With DFT-HSE06, we obtain for Lu$_{3}$TiV$_{7}$PO$_{24}$ in P1 a formation energy of -2.74 eV per atom.
Calculations on Ba(AsF6)(BF4) in Pnma with DFT-r2SCAN yield a formation energy of -3.08 eV per atom.
Calculations on GdNpO4 in P4/mmm with r2SCAN+U yield a formation energy of -3.54 eV per atom.
Calculations on Ir$_{3}$Co$_{4}$Ni in P4mm with MACE-MPA-0 (machine-learned potential) yield a formation energy of 0.06 eV per atom.
Calculations on Pt$_{5}$SnP in P4/mmm with DFT-PBEsol yield a formation energy of -0.42 eV per atom.
With DFT-r2SCAN, we obtain for ThZr$_{2}$Sn in Cmcm a formation energy of -0.42 eV per atom.
With PET-OMat-S (machine-learned potential), we obtain for FeSbAs in Pmn2$_{1}$ a formation energy of -0.11 eV per atom.
With PET-MAD-S 1.6 (machine-learned potential), we obtain for YAlF$_{6}$ in Fm$\bar{3}$m a formation energy of -4.14 eV per atom.
Calculations on eulytite (Bi$_{4}$Si$_{3}$O$_{12}$) with r2SCAN+D3(BJ)-ATM yield a formation energy of -2.21 eV per atom.
With DFT-r2SCAN, we obtain for Ba$_{2}$Pd$_{4}$ZnIn$_{3}$ in P$\bar{4}$m2 a formation energy of -0.63 eV per atom.
Calculations on Cu$_{2}$ZnSnO$_{4}$ in P2/c with r2SCAN+rVV10 yield a formation energy of -1.30 eV per atom.
Calculations on CuAuSn in I4mm with DFT-HSE06 yield a formation energy of -0.03 eV per atom.
With MS2, we obtain for antiperovskite Lu3AlC in Pm-3m a formation energy of -0.49 eV per atom.
With DFT-r2SCAN, we obtain for Na$_{3}$Y$_{2}$NpS$_{6}$ in C2/m a formation energy of -2.07 eV per atom.
Calculations on Sr2IrPt3In4 in P-4m2 with DFT-r2SCAN yield a formation energy of -0.69 eV per atom.
Calculations on CaSnTe$_{2}$ in P4/mmm with DFT (LDA) yield a formation energy of -1.04 eV per atom.
With optB88-vdW, we obtain for Li$_{2}$YScI$_{8}$ in C2/m a formation energy of -1.74 eV per atom.
Calculations on Rb$_{3}$Ta$_{2}$AsS$_{11}$ in Cc with RPBE (remark: it relaxed far from the starting structure) yield a formation energy of -0.82 eV per atom.
With BEEF-vdW, we obtain for In2CoNiSb2 in R3m a formation energy of -0.06 eV per atom.
With DFT-r2SCAN, we obtain for Zr$_{4}$CuN$_{2}$ in Cmcm a formation energy of -1.24 eV per atom.
With rMS-RPBEl, we obtain for SrNiRuGe$_{2}$ in I$\bar{4}$m2 a formation energy of -0.49 eV per atom.
With DFT-r2SCAN, we obtain for GdSc$_{3}$O$_{6}$ in Ibca a formation energy of -3.78 eV per atom.
Calculations on In$_{3}$AsSb$_{2}$ in P6$_{3}$mc with r2SCAN+SOC (remark: doubtful: it includes the strain energy of another functional's geometry) yield a formation energy of -0.26 eV per atom.
With r2SCAN+rVV10, we obtain for VMoS$_{4}$ in P$\bar{6}$m2 a formation energy of -1.02 eV per atom.